Calculated properties

CdSe2O5 (space group C2/c); r²SCAN+rVV10; unit cell volume (32 atoms): 468.8 Å³